{"compound": "Bi4Te5Se", "space_group": "P2/m", "method": "rev-vdW-DF2", "net moment [μB/formula unit]": 0.00}
{"compound": "LiMgNbVO4", "space_group": "Pnma", "method": "DFT (r2SCAN)", "net moment [μB/formula unit]": 0.00}
{"compound": "HfVO4", "space_group": "P21/c", "method": "HISS", "net magnetisation per formula unit [Bohr magnetons]": 1.00}
{"compound": "BaLaCo2O6", "space_group": "P4/mmm", "method": "DFT-PBEsol", "remark": "doubtful", "magnetic moment per formula unit [μB]": 4.29}
{"compound": "Y2Ca3Sb4", "space_group": "P4_1, tetragonal", "method": "DFT (r2SCAN)", "total magnetic moment [μB/formula unit]": 0.00}
{"compound": "FeCsF6", "space_group": "R-3m, rhombohedral", "method": "PBE0", "remark": "another spin order may be lower", "magnetic moment [μB/formula unit]": 3.00}
{"compound": "IrFeCsO6", "space_group": "P312, trigonal", "method": "r2SCAN+U", "total magnetic moment [μB per formula unit]": 0.00}
{"compound": "Cs2AsBrCl4", "space_group": "Cm, monoclinic", "method": "r2SCAN+rVV10", "magnetic moment [μB per formula unit]": 0.00}
{"compound": "Pd3Ru3ScP4", "space_group": "P-6, hexagonal", "method": "DFT (r2SCAN)", "net moment [μB/formula unit]": 0.00}
{"compound": "PtCaSi", "space_group": "P2_1/c, monoclinic", "method": "DFT (r2SCAN)", "total magnetic moment [μB/formula unit]": 0.00}
{"compound": "B3 lithium chloride", "method": "DFT (r2SCAN)", "magnetic moment [μB/formula unit]": 0.00}
{"compound": "InGaO2", "space_group": "Pbca", "method": "DFT (r2SCAN)", "total spin moment [μB per formula unit]": 0.00}
{"compound": "VInZnF6", "space_group": "C2, monoclinic", "method": "r2SCAN+U", "net moment [μB/formula unit]": 2.00}
{"compound": "MoBa3N3H", "space_group": "P-6m2, hexagonal", "method": "hybrid DFT (HSE06)", "total spin moment [μB per formula unit]": 0.00}
{"compound": "VN", "space_group": "R-3m", "method": "DFT (r2SCAN)", "net magnetic moment [μB/formula unit]": 0.00}
{"compound": "MnFeTe2", "space_group": "P-4m2", "method": "rVV10+SOC", "remark": "other calculations of this phase find no net moment", "magnetic moment per formula unit [μB]": 3.77}
{"compound": "Ti2GaLiO6", "space_group": "P1, triclinic", "method": "DFT (r2SCAN)", "net magnetic moment [μB per formula unit]": 0.00}
{"compound": "Rh6Pb4O19", "space_group": "I23, cubic", "method": "DFT (r2SCAN)", "remark": "the magnetic order is undecided", "magnetic moment per formula unit [μB]": 0.00}
{"compound": "FeMnMg30O32", "space_group": "P4/mmm, tetragonal", "method": "r2SCAN+U", "net moment [μB/formula unit]": 1.00}
{"compound": "beta-copper aluminum oxide", "method": "DFT (r2SCAN)", "total moment μ_tot [μB per formula unit]": 0.00}
{"compound": "TaTi2S5", "space_group": "P6_3/mmc, hexagonal", "method": "r2SCAN+rVV10", "remark": "the magnetic order is undecided", "total magnetic moment per formula unit [μB]": 1.62}
{"compound": "CsMg4Ga2Ge2", "space_group": "P4/mmm", "method": "DFT (r2SCAN)", "magnetic moment [μB/formula unit]": 0.00}
{"compound": "K2NiF4-type Ba2RuO4", "space_group": "I4/mmm", "method": "DFT (r2SCAN)", "remark": "the magnetic order is undecided", "total spin moment [μB per formula unit]": 2.04}
{"compound": "Tm2Sr3Si5", "space_group": "Cmcm, orthorhombic", "method": "DFT (r2SCAN)", "remark": "4f moments left out; the magnetic order is undecided", "magnetic moment [μB/formula unit]": 0.38}
{"compound": "HfSeIBr", "space_group": "Pnma, orthorhombic", "method": "r2SCAN+rVV10", "total spin moment [μB/formula unit]": 0.00}
{"compound": "CdCr2YO6", "space_group": "Pm, monoclinic", "method": "PBE+U", "remark": "another spin order may be lower", "net magnetisation per formula unit [Bohr magnetons]": 5.0}
{"compound": "Al2IrBa2", "space_group": "R-3m, rhombohedral", "method": "DFT (r2SCAN)", "magnetic moment [μB per formula unit]": 0.00}
{"compound": "HfAl2O5", "space_group": "Cmcm, orthorhombic", "method": "DFT-PBE", "net moment per formula unit [μB]": 0.00}
{"compound": "FeRe3B4", "space_group": "Pm, monoclinic", "method": "BEEF-vdW", "remark": "another spin order may be lower", "magnetic moment [μB per formula unit]": 1.96}
{"compound": "Sn2Ni21B6", "space_group": "Fm-3m, cubic", "method": "DFT (r2SCAN)", "magnetic moment [μB/formula unit]": 1.45}
{"compound": "Pt2PdK2Se4", "space_group": "Fmmm, orthorhombic", "method": "r2SCAN+rVV10", "magnetic moment [μB per formula unit]": 0.00}
{"compound": "La3P2Se", "space_group": "P-3m1, trigonal", "method": "DFT (r2SCAN)", "net magnetic moment [μB/formula unit]": 0.00}